{"formula": "VBO4", "sg": "I-4", "xc": "r²SCAN", "net moment per formula unit [μB]": 0.00}
{"formula": "orthorhombic Ti6Nb3Fe2Co", "sg": "Cmmm", "xc": "AM05", "net moment per formula unit [μB]": 0.32}